1. Na₄H₈InBO₈Cl₂ (P4̄m2): DFT-PBEsol ΔE_mix vs. P4/nmm Na₂H₄BO₄Cl and P4/nmm Na₂H₄InO₄Cl -0.083 meV/atom